First-principles data

With r2SCAN+rVV10, we obtain for CsRb2Cl3 (I4/mmm) a volume per atom of 37.4 Å³ per atom. With GGA-PBE, we obtain for CrNiSb (F-43m) a volume per atom of 17.1 Å³ per atom. Experiment gives AlP (F-43m) a zone-centre TO phonon of 439.4 cm⁻¹ (zincblende, single crystal). With PET-OMat-S+D3(BJ) (machine-learned potential), we obtain for zinc-blende AlP (F-43m) (remark: without LO-TO splitting) an ω_max(Γ) of 443 1/cm. Calculations on PbCo2H3O2(PO4)2 (P-1) with r2SCAN+U yield a formation energy of -1.79 eV atom⁻¹. With r²SCAN, we obtain for CeMgGa (P-62m) (remark: the magnetic order is undecided) a magnetic moment of 0.00 Bohr magnetons per atom. With r²SCAN, we obtain for ScRh2B2 (P3_1) a formation energy of -0.71 eV atom⁻¹. Calculations on WMnB (P4/mbm) (spin polarization neglected) with r²SCAN yield a ρ_calc of 13.16 g/cm3, an E_coh of 5.94 eV atom⁻¹ and a density of states at the Fermi level of 0.84 per eV per atom. With r²SCAN, we obtain for Na5PbH (C2/m) a formation energy of -0.18 eV atom⁻¹. Calculations on SrNiO3 (P6_3mc) with r2SCAN+U yield a magnetic moment of 0.00 Bohr magnetons per atom. With r²SCAN, we obtain for K2PdBrF3 (Amm2) a magnetic moment of 0.00 Bohr magnetons per atom. With GGA-PBE, we obtain for Li2Pd2Sn (R-3m) (wavelength: 633, thickness: 10) a lowest plasma energy Ep over electric-field directions of 4.95 eV, a reflectivity R(λ = 633 nm) of 72 %, a Q_LSP (−ε′/ε″) at 633 nm of 1.36, a lightness L* of 83, a color coordinate a* of 5 and a b* value of 11. Calculations on a sheet of rhombohedral BN (3-layer-thick film) with rev-vdW-DF2 yield a cleavage energy Ecl of 0.39 J/m2.